## Mg3Cd3Te5Se (Cm)
DFT-PBE results
unit-cell volume: 819.6 Å³
number of formula units Z: 2

## BiRh2Sb (#187)
DFT-r2SCAN results
unit-cell volume (Z = 1): 80.32 Å³

## Zn3Ni2Rh (#123)
DFT-PBEsol results
unit-cell volume: 72.22 Å³
number of atoms in the cell: 6

## WTaAgO6 (#163)
DFT-r2SCAN results
unit-cell volume: 238.3 Å³
number of atoms in the cell: 18

## LaSiF7 (#14)
DFT-r2SCAN results
unit-cell volume: 488.2 Å³
number of atoms in the cell: 36
volume per atom: 13.56 Å³

## MnTa (#221)
DFT-r2SCAN results
unit-cell volume (Z = 1): 28.24 Å³

## TaNbMo2P4 (Amm2)
AM05 results
unit-cell volume (16 atoms): 235.7 Å³

## Zr2GeSiO8 (#35)
optB86b-vdW results
unit-cell volume (24 atoms): 258.9 Å³

## ErPr2K3Te6 (#12)
r2SCAN+rVV10 results
unit-cell volume (Z = 2): 873.1 Å³

## HP3-SiS2
PET-OMAD-S (machine-learned potential) results
unit-cell volume: 261.2 Å³
number of atoms in the cell: 12

## Tl6SI4 (P4/mnc)
r2SCAN+D3 results
unit-cell volume: 816.9 Å³
number of atoms in the cell: 22
volume per atom: 37.13 Å³

## GaIn5N6 (#157)
DFT-PBEsol results
unit-cell volume: 176.5 Å³
number of atoms in the cell: 12